First-principles data

## Bi4Re2O13 in P1
r²SCAN+rVV10 results
lowest Γ-point optical vibrational wavenumber: 34 cm⁻¹
max. Gamma-point phonon frequency (incl. LO/TO splitting): 1049 cm⁻¹
smallest principal static dielectric constant: 6.59

## orthorhombic ZnLiNaBr4 in Pna2_1
r²SCAN+rVV10 results
lowest Γ-point optical vibrational wavenumber: 22 cm⁻¹
max. Gamma-point phonon frequency (incl. LO/TO splitting): 368 cm⁻¹
mean wavenumber of the polar vibrational modes: 140 cm⁻¹

## orthorhombic lead iodide in Pnma
r²SCAN+rVV10 results
lowest Γ-point optical vibrational wavenumber: 12 cm⁻¹
max. Gamma-point phonon frequency (incl. LO/TO splitting): 120 cm⁻¹
smallest principal static dielectric constant: 12.50

## tetragonal Pb2TlTe2Br in I4/mmm
r²SCAN+rVV10 results
lowest Γ-point optical vibrational wavenumber: 14 cm⁻¹
max. Gamma-point phonon frequency (incl. LO/TO splitting): 126 cm⁻¹
mean wavenumber of the polar vibrational modes: 36 cm⁻¹

## tetragonal LiKTe in P4/nmm
r²SCAN+rVV10 results
lowest Γ-point optical vibrational wavenumber: 71 cm⁻¹
max. Gamma-point phonon frequency (incl. LO/TO splitting): 349 cm⁻¹

## monoclinic Sb2TeS2 in P2_1/c
r²SCAN+rVV10 results
lowest Γ-point optical vibrational wavenumber: 15 cm⁻¹
max. Gamma-point phonon frequency (incl. LO/TO splitting): 337 cm⁻¹

## orthorhombic Lu2Se2ClF in Cmcm
r²SCAN+D4 results
lowest Γ-point optical vibrational wavenumber: -1 cm⁻¹
max. Gamma-point phonon frequency (incl. LO/TO splitting): 508 cm⁻¹

## trigonal strontium hexaborate in P3_1
r²SCAN+rVV10 results
lowest Γ-point optical vibrational wavenumber: 46 cm⁻¹
max. Gamma-point phonon frequency (incl. LO/TO splitting): 1510 cm⁻¹